Calculated properties

Q: What does r2SCAN meta-GGA give for Cr<sub>2</sub>TeS<sub>2</sub> in No. 2?
A: The unit cell volume is 203.2 Å³ and the number of formula units Z is 2.

Q: What does DFT (PBEsol) give for TaNbS<sub>5</sub> in No. 129?
A: The volume of the unit cell is 350.4 Å³ and the number of formula units Z is 2.

Q: What does r2SCAN meta-GGA give for Cr2Be3Si in P63/mmc?
A: The unit-cell volume is 120.2 Å³ and the number of formula units Z is 2.

Task: estimate the PET-MAD-S 1.6 (machine-learned potential) result for Cd<sub>7</sub>Si in No. 123.
Answer: conventional cell volume 166.1 Å³ and number of formula units Z 1

Task: estimate the DFT (PBE) result for Ge<sub>2</sub>Si in No. 44.
Answer: unit cell volume (Z = 4) 273.0 Å³

Task: estimate the HSE06 hybrid DFT result for BaNi<sub>2</sub>Cd in No. 166.
Answer: unit cell volume (hexagonal axes, 12 atoms) 276.0 Å³ and volume per atom 23.00 Å³

Task: estimate the r2SCAN+U+rVV10 result for Cu<sub>3</sub>MgV<sub>4</sub>O<sub>14</sub> in No. 1.
Answer: unit cell volume (Z = 1) 288.4 Å³

Q: What does PET-OMat-S+D3(BJ) (machine-learned potential) give for HfBr4 in P-43m?
A: The conventional cell volume (5 atoms) is 186.9 Å³ and the volume per atom is 37.38 Å³.

Task: estimate the LAK result for HgZnAs in No. 216.
Answer: unit-cell volume 291.5 Å³ and number of formula units Z 4

Q: What does r2SCAN+rVV10 give for Sn<sub>2</sub>SeS<sub>3</sub> in No. 166?
A: The cell volume V (hexagonal axes, 36 atoms) is 871.4 Å³.

Task: estimate the rev-vdW-DF2 result for PbBrI in No. 156.
Answer: cell volume (3 atoms) 116.8 Å³ and volume per atom 38.95 Å³

Task: estimate the GFN1-xTB (tight binding) result for Pb3MgSe4 in R-3m.
Answer: cell volume (hexagonal axes, 24 atoms) 587.9 Å³